{"compound": "BaBi₇Ti₆O₂₄", "space_group": "P1", "method": "DFT-r2SCAN", "E_above_hull [meV per atom]": 20, "cohesive energy Ec [eV/atom]": 5.37, "calculated density [g/cm³]": 7.57, "ΔEf with SOC [eV/atom]": -2.277}
{"compound": "HgSeCl", "space_group": "P1̄", "method": "r2SCAN+rVV10", "E_above_hull [meV per atom]": 61, "cohesive energy Ec [eV/atom]": 2.08, "calculated density [g/cm³]": 6.48, "ΔEf with SOC [eV/atom]": -0.493}
{"compound": "calcium tellurite", "space_group": "P2₁", "method": "DFT-r2SCAN", "E_above_hull [meV per atom]": 16, "cohesive energy Ec [eV/atom]": 4.69, "calculated density [g/cm³]": 4.17, "ΔEf with SOC [eV/atom]": -2.108, "lab value": "CaTeO3 (phase not stated): formation enthalpy = -1123 kJ/mol"}
{"compound": "Rb4CuCo2O7", "space_group": "P-1", "method": "r2SCAN+U", "E_above_hull [meV per atom]": 66, "calculated density [g/cm³]": 3.86}
{"compound": "ordered Cs₀.₅Rb₀.₅Cl₃", "space_group": "P2/m", "method": "r2SCAN+rVV10", "E_above_hull [meV per atom]": 10, "cohesive energy Ec [eV/atom]": 2.49, "calculated density [g/cm³]": 3.06}
{"compound": "Ra₅SrSe₆", "space_group": "C2/m", "method": "r2SCAN+rVV10", "E_above_hull [meV per atom]": 18, "cohesive energy Ec [eV/atom]": 4.47, "calculated density [g/cm³]": 6.18, "ΔEf with SOC [eV/atom]": -2.256}
{"compound": "MgFeAlCr₃O₈", "space_group": "P1", "method": "r2SCAN+U", "E_above_hull [meV per atom]": 4, "calculated density [g/cm³]": 4.53}
{"compound": "aurous sulfide", "space_group": "Pn3̄m", "method": "DFT-r2SCAN", "E_above_hull [meV per atom]": 0.0, "cohesive energy Ec [eV/atom]": 3.38, "calculated density [g/cm³]": 9.62, "ΔEf with SOC [eV/atom]": -0.083, "lab value": "density = 11 g/cm³ (cubic, 298 K)"}
{"compound": "SrBePaN₃", "space_group": "P2₁/m", "method": "DFT-r2SCAN", "E_above_hull [meV per atom]": 46, "cohesive energy Ec [eV/atom]": 5.89, "calculated density [g/cm³]": 6.90, "ΔEf with SOC [eV/atom]": -1.514}
{"compound": "Al2VBr8", "space_group": "C2/m", "method": "r2SCAN+U+rVV10", "E_above_hull [meV per atom]": 7, "calculated density [g/cm³]": 3.72}
{"compound": "AgHgRhCl6", "space_group": "P-31c", "method": "DFT-r2SCAN", "E_above_hull [meV per atom]": 21, "cohesive energy Ec [eV/atom]": 2.62, "calculated density [g/cm³]": 4.92, "ΔEf with SOC [eV/atom]": -0.775}
{"compound": "AgSc5S8", "space_group": "F-43m", "method": "DFT-r2SCAN", "E_above_hull [meV per atom]": 31, "cohesive energy Ec [eV/atom]": 5.28, "calculated density [g/cm³]": 3.17}
{"compound": "BiMn₂PaO₈", "space_group": "I4̄m2", "method": "r2SCAN+U", "E_above_hull [meV per atom]": 211, "calculated density [g/cm³]": 6.88, "ΔEf with SOC [eV/atom]": -2.141}
{"compound": "Li₃Co₃CrO₈", "space_group": "C2/m", "method": "r2SCAN+U", "E_above_hull [meV per atom]": 63, "calculated density [g/cm³]": 4.83}
{"compound": "α-BiBO", "method": "DFT-r2SCAN", "E_above_hull [meV per atom]": 12, "cohesive energy Ec [eV/atom]": 6.09, "calculated density [g/cm³]": 4.93, "ΔEf with SOC [eV/atom]": -2.246, "lab value": "density = 5.01 g/cm³"}
{"compound": "Cs2Ge3I8", "space_group": "C2/m", "method": "r2SCAN+rVV10", "E_above_hull [meV per atom]": 68, "cohesive energy Ec [eV/atom]": 2.67, "calculated density [g/cm³]": 4.27, "ΔEf with SOC [eV/atom]": -0.708}
{"compound": "FrYS₂", "space_group": "R3̄m", "method": "r2SCAN+rVV10", "E_above_hull [meV per atom]": 0.0, "calculated density [g/cm³]": 5.31, "ΔEf with SOC [eV/atom]": -2.131}
{"compound": "RbBCl4", "space_group": "P-421c", "method": "r2SCAN+rVV10", "E_above_hull [meV per atom]": 15, "cohesive energy Ec [eV/atom]": 3.67, "calculated density [g/cm³]": 2.42}
{"compound": "La₂MgPtO₆", "space_group": "R3̄", "method": "DFT-r2SCAN", "E_above_hull [meV per atom]": 8, "cohesive energy Ec [eV/atom]": 5.97, "calculated density [g/cm³]": 7.95, "ΔEf with SOC [eV/atom]": -2.754}
{"compound": "Cs2RbSrBr5", "space_group": "Immm", "method": "r2SCAN+rVV10", "E_above_hull [meV per atom]": 87, "cohesive energy Ec [eV/atom]": 3.40, "calculated density [g/cm³]": 3.46}
{"compound": "IrAsTe", "space_group": "P2₁/c", "method": "DFT-r2SCAN", "E_above_hull [meV per atom]": 7, "cohesive energy Ec [eV/atom]": 4.58, "calculated density [g/cm³]": 10.57, "ΔEf with SOC [eV/atom]": -0.482, "lab value": "IrAsTe (pyrite-type derivative): density = 11.19 g/cm³ (298 K, X-ray density)"}
{"compound": "Y₄NiCr₃O₁₂", "space_group": "P1̄", "method": "r2SCAN+U", "E_above_hull [meV per atom]": 4, "calculated density [g/cm³]": 5.78}
{"compound": "RbAlSiO4", "space_group": "P63", "method": "DFT-r2SCAN", "E_above_hull [meV per atom]": 0.0, "cohesive energy Ec [eV/atom]": 5.93, "calculated density [g/cm³]": 3.21, "lab value": "RbAlSiO4 (Pna21): density = 3.14 g/cm³"}
{"compound": "KCrZrS₄", "space_group": "Pm", "method": "DFT-r2SCAN", "E_above_hull [meV per atom]": 0.0, "cohesive energy Ec [eV/atom]": 4.66, "calculated density [g/cm³]": 3.02}